PBEsol predicts that AlInN2 in P-4m2, No. 115 has a volume of the conventional unit cell of 51.08 Å³ and a number of formula units Z of 1.
r²SCAN gives O5PTc in P4/n, No. 85 a volume of the conventional unit cell (14 atoms) of 170.8 Å³.
MACE-MPA-0 (machine-learned potential) predicts that LiMnRu2 in Fm-3m, No. 225 (remark: not the ground state) has a volume of the conventional unit cell of 198.1 Å³ and a number of atoms in the cell of 16.
PBEsol predicts that CaO6SrTi2 in P4/mmm, No. 123 has a volume of the conventional unit cell of 116.0 Å³ and a number of atoms in the cell of 10.
r²SCAN+rVV10 gives NbPd2Se3 in P2_1/m, No. 11 a volume of the conventional unit cell (Z = 2) of 251.3 Å³.
PBE+SOC predicts that NaCl-type thallium monoiodide has a volume of the conventional unit cell (8 atoms) of 357.3 Å³.
rev-vdW-DF2 gives rock-salt HfN in Fm-3m a volume of the conventional unit cell of 92.06 Å³, a number of atoms in the cell of 8 and a volume per atom of 11.51 Å³.
r²SCAN+rVV10 predicts that AlBiCl6 in P-1, No. 2 has a volume of the conventional unit cell of 439.8 Å³ and a number of atoms in the cell of 16.
r²SCAN+rVV10 gives ClFPd in P2_1, No. 4 a volume of the conventional unit cell (6 atoms) of 107.8 Å³.
r²SCAN predicts that Al2GeO6Sr in R-3, No. 148 has a volume of the conventional unit cell (hexagonal axes, 30 atoms) of 367.8 Å³ and a volume per atom of 12.26 Å³.
r²SCAN predicts that La3Pt5 in C2/m, No. 12 has a volume of the conventional unit cell of 727.4 Å³ and a number of atoms in the cell of 32.
PET-OMat-S (machine-learned potential) predicts that Ir10MoTa in C2/m, No. 12 has a volume of the conventional unit cell of 355.4 Å³ and a number of atoms in the cell of 24.
r²SCAN+rVV10 predicts that C8H16Cl3N4S2Sb in P-1, No. 2 has a volume of the conventional unit cell (68 atoms) of 819.4 Å³.
r²SCAN predicts that AlMn6Ni in Pm-3, No. 200 has a volume of the conventional unit cell of 115.7 Å³ and a number of atoms in the cell of 8.
HSE06 predicts that Al5Ni2Ru3 in P2/m, No. 10 has a volume of the conventional unit cell of 126.3 Å³, a number of atoms in the cell of 10 and a volume per atom of 12.63 Å³.
PBE+D3(BJ) predicts that SnGeSb4Te8 in Cm has a volume of the conventional unit cell of 862.9 Å³ and a number of formula units Z of 2.
r²SCAN gives molybdenum triboride in R-3m, No. 166 a volume of the conventional unit cell (hexagonal axes) of 203.5 Å³ and a number of atoms in the cell of 24.
HSE06 gives S3SnSr2 in C2/c, No. 15 a volume of the conventional unit cell (Z = 4) of 641.0 Å³.
PBEsol gives AlIn2Sb3 in Cmmm, No. 65 a volume of the conventional unit cell of 627.0 Å³ and a number of atoms in the cell of 24.
PET-OMAD-S (machine-learned potential) predicts that Cd2HgS5Zn2 in Cm, No. 8 has a volume of the conventional unit cell of 448.8 Å³ and a number of formula units Z of 2.
r²SCAN predicts that Al4Ba3Zn in Pmmn, No. 59 has a volume of the conventional unit cell of 503.8 Å³, a number of formula units Z of 2 and a volume per atom of 31.49 Å³.
MACE-MPA-0 (machine-learned potential) gives Co3Ni9Ru2Zn2 in Fmm2, No. 42 a volume of the conventional unit cell (Z = 4) of 746.8 Å³.
PBEsol gives arsenious oxide in P31c, No. 159 (remark: doubtful: two programs disagree under PBEsol) a volume of the conventional unit cell of 300.4 Å³ and a number of atoms in the cell of 20.
vdW-DF-cx predicts that CInZr2 MAX phase has a volume of the conventional unit cell (8 atoms) of 144.1 Å³.
PET-OMat-S (machine-learned potential) gives V3W2Al in P4/mmm a volume of the conventional unit cell (Z = 1) of 87.94 Å³ and a volume per atom of 14.66 Å³.
PBEsol gives Rb2Ag2HfSe4 in C222 a volume of the conventional unit cell of 519.9 Å³ and a number of formula units Z of 2.
revPBE0 gives BaBi in P63/mmc a volume of the conventional unit cell of 183.9 Å³ and a number of formula units Z of 2.
LDA predicts that AlB3N4 in Imm2, No. 44 has a volume of the conventional unit cell of 154.0 Å³ and a number of formula units Z of 2.
r²SCAN+D3(BJ) predicts that Sc6MgZnO2 in Fm-3m has a volume of the conventional unit cell of 675.6 Å³, a number of formula units Z of 4 and a volume per atom of 16.89 Å³.
r²SCAN gives CaCsRbSe4Th in P2/m, No. 10 a volume of the conventional unit cell (Z = 1) of 270.3 Å³ and a volume per atom of 33.79 Å³.
PET-OMAD-S (machine-learned potential) predicts that Li2MgSi in F-43m, No. 216 has a volume of the conventional unit cell of 254.0 Å³ and a number of atoms in the cell of 16.
r²SCAN+rVV10 predicts that HgReCl6 in P3112 has a volume of the conventional unit cell (24 atoms) of 626.6 Å³.